DFT results

Task: estimate the DFT-r2SCAN result for NaLiIrF6 (P-31c, trigonal).
Answer: unit cell volume 227.3 Å³ and number of atoms in the cell 18

Task: estimate the DFT-PBEsol result for Co3Pd2Ni3 (P3m1, trigonal).
Answer: unit cell volume (8 atoms) 93.28 Å³

Q: What does rVV10 give for Sr2TeI2 (P-3m1, trigonal)?
A: The unit cell volume (Z = 1) is 210.4 Å³ and the volume per atom is 42.09 Å³.

Task: estimate the vdW-DF3-opt2 result for tetragonal TlInTe2 (I4/mcm).
Answer: unit cell volume (Z = 4) 521.9 Å³

Task: estimate the DFT (LDA) result for Sn2GeSi2 (Imm2, orthorhombic).
Answer: unit cell volume 497.3 Å³, number of formula units Z 4 and volume per atom 24.86 Å³

Q: What does DFT-r2SCAN give for CsKGa2O(BO3)2 (C222_1, orthorhombic)?
A: The unit cell volume (Z = 4) is 927.2 Å³.

Task: estimate the SevenNet-l3i5+D3(BJ) (machine-learned potential) result for KLiZnTe2 (C2/m, monoclinic).
Answer: unit cell volume 572.7 Å³, number of formula units Z 4 and volume per atom 28.63 Å³

Task: estimate the DFT-PBEsol result for NaLiCl2 (R-3m).
Answer: unit cell volume (hexagonal axes) 228.2 Å³, number of formula units Z 3 and volume per atom 19.02 Å³

Q: What does DFT-PBE give for rock-salt SnP (Fm-3m)?
A: The unit cell volume (Z = 4) is 174.7 Å³.

Q: What does DFT-PBEsol give for BeZnTe2 (I-42d, tetragonal)?
A: The unit cell volume is 396.2 Å³ and the number of atoms in the cell is 16.

Q: What does DFT-r2SCAN give for Mg2Rh (I4/mmm)?
A: The unit cell volume is 101.6 Å³, the number of atoms in the cell is 6 and the volume per atom is 16.93 Å³.

Task: estimate the DFT-r2SCAN result for DyCuIn (P-62m, hexagonal).
Answer: unit cell volume 186.3 Å³ and number of formula units Z 3

Q: What does DFT-r2SCAN give for Au(SO2)(AsF6) (P2_1/c, monoclinic)?
A: The unit cell volume is 724.2 Å³ and the number of formula units Z is 4.

Q: What does DFT-r2SCAN give for ScFe5 (P6/mmm, hexagonal) (remark: doubtful)?
A: The unit cell volume is 83.66 Å³ and the number of atoms in the cell is 6.

Task: estimate the DFT-r2SCAN result for LuFe4Al8 (I4/mmm, tetragonal).
Answer: unit cell volume 372.8 Å³ and number of atoms in the cell 26

Q: What does MACE-MPA-0 (machine-learned potential) give for MgGeO3 (C2/m, monoclinic)?
A: The unit cell volume (20 atoms) is 220.9 Å³ and the volume per atom is 11.04 Å³.

Task: estimate the r2SCAN+U result for double perovskite NiMnIn2O6.
Answer: unit cell volume (Z = 2) 208.2 Å³

Q: What does DFT-r2SCAN give for SrNi2Cu (R3m, rhombohedral)?
A: The unit cell volume (hexagonal axes) is 221.6 Å³ and the number of formula units Z is 3.

Task: estimate the DFT-PBEsol result for Ag3In (Cmmm, orthorhombic).
Answer: unit cell volume (8 atoms) 146.6 Å³

Q: What does DFT-HSE06 give for AgSn5 (Cmmm, orthorhombic) (remark: doubtful: it relaxed to a cell whose proportions differ from the given one's by over 8%)?
A: The unit cell volume (Z = 2) is 307.5 Å³ and the volume per atom is 25.63 Å³.

Task: estimate the DFT-HSE06 result for ZrMoCo4 (F-43m, cubic).
Answer: unit cell volume (24 atoms) 297.2 Å³

Task: estimate the HSE03 result for LaFeGa5 (P4/mmm, tetragonal) (remark: not the ground state; doubtful).
Answer: unit cell volume (7 atoms) 130.4 Å³

Task: estimate the r2SCAN+D3(BJ) result for HfZrTiTe4Se2 (Cm, monoclinic).
Answer: unit cell volume 503.7 Å³ and number of formula units Z 2

Q: What does DFT-r2SCAN give for AlAsO4 (P3121)?
A: The unit cell volume (18 atoms) is 247.9 Å³.

Task: estimate the DFT-PBE result for SeMoO6 (Cmmm).
Answer: unit cell volume (48 atoms) 652.5 Å³

Q: What does MACE-MPA-0 (machine-learned potential) give for MgYNO (P4/mmm)?
A: The unit cell volume is 50.92 Å³ and the number of atoms in the cell is 4.

Task: estimate the DFT-r2SCAN result for Ba6Ti7Ta9O42 (Cm).
Answer: unit cell volume (128 atoms) 1686 Å³

Task: estimate the r2SCAN+rVV10 result for C20H15FN2O2 (P-1).
Answer: unit cell volume (80 atoms) 744.0 Å³

Q: What does DFT-PBEsol give for CoZnSn (Ama2, orthorhombic)?
A: The unit cell volume (12 atoms) is 197.7 Å³.

Task: estimate the PET-OMAD-S (machine-learned potential) result for CaCdIn10 (P6/mmm).
Answer: unit cell volume (Z = 1) 334.6 Å³

Task: estimate the DFT-r2SCAN result for CaRhIn2 (Cmcm).
Answer: unit cell volume (16 atoms) 355.4 Å³ and volume per atom 22.21 Å³

Q: What does DFT-r2SCAN give for LiNd4AuO8 (Cmmm, orthorhombic)?
A: The unit cell volume (28 atoms) is 392.6 Å³.